Calculations on Ba2ZnO3 [C2/c] with r²SCAN yield a Froehlich coupling parameter of the electron polaron of 2.08, an electron polaron binding energy Ep of 105 meV, a m*_pol (electron) of 0.62 m_e and an average ħω_LO of 49 meV.
With r2SCAN+rVV10, we obtain for Ge2SiS4 [P21/c] an E_hull of 56 meV/atom, a cohesive energy per atom of 4.04 eV/atom and a mass per unit volume of 3.07 g/cc.
With r2SCAN+rVV10 with HSE06 band edges, we obtain for Cd vacancy in stannite Cu2CdSiTe4 [I-42m] (in the growth that favours it most) (remark: further charges may be stable) a defect formation energy ΔHD,q (q = 0, EF = EV) of 1.47 eV, a defect formation energy ΔHD,q (q = -1, EF = EV) of 1.51 eV and a defect formation energy ΔHD,q (q = -2, EF = EV) of 1.67 eV.
With r²SCAN, we obtain for Ti5Pd5Cu2 [C2/m, no. 12] an interband imaginary permittivity ε″ at 3 eV of 17 and an interband imaginary permittivity ε″ at 5 eV of 9.8.
With r²SCAN, we obtain for Li2CdGeO4 [Pmn21, no. 31] a square root of the per-axis mean-square displacement (MSD) of Li at 0 K of 0.079 Å, a square root of the per-axis mean-square displacement (MSD) of Cd at 0 K of 0.041 Å, a square root of the per-axis mean-square displacement (MSD) of Ge at 0 K of 0.037 Å and a square root of the per-axis mean-square displacement (MSD) of O at 0 K of 0.057 Å.
With HISS, we obtain for BaPt4Ag [F-43m, no. 216] a calculated Eg of 0.0 eV.
Calculations on amorphous Ti37Si33Nb30 oxide with r2SCAN+rVV10 (remark: a learned potential made the glass) yield an average BEC of Nb of 5.87 e, an average BEC of O of -2.23 e, an average BEC of Si of 3.91 e and an average BEC of Ti of 4.73 e.
With CCSD(T) embedded in RPA+, we obtain for interstitial antimony (Sb_i) diffusion in BN (zinc-blende, q=-1) (remark: In earlier runs, with structures that HSE06 relaxed itself, its barrier was 5.65 eV, so r2SCAN's may not suit this or the later methods; The region's orbitals weren't clearly set apart from the rest in both structures, so the two regions may not be alike; this method missed its lab check) a migration energy for three-dimensional diffusion of 5.59 eV.